DFT results

Compound, Functional, Remark, Thermal conductivity at 100 K from Allen-Feldman theory [W m⁻¹ K⁻¹], Thermal conductivity at 150 K from Allen-Feldman theory [W m⁻¹ K⁻¹], Thermal conductivity at 200 K from Allen-Feldman theory [W m⁻¹ K⁻¹], Thermal conductivity at 250 K from Allen-Feldman theory [W m⁻¹ K⁻¹], Thermal conductivity at 400 K from Allen-Feldman theory [W m⁻¹ K⁻¹], Thermal conductivity at 500 K from Allen-Feldman theory [W m⁻¹ K⁻¹]
non-crystalline As₁₈Sb₂₇Se₅₅, r2SCAN+rVV10, a learned potential made the glass; this method failed its lab check; its conductivities tend to be low, 0.146, 0.155, 0.158, 0.160, 0.162, 0.163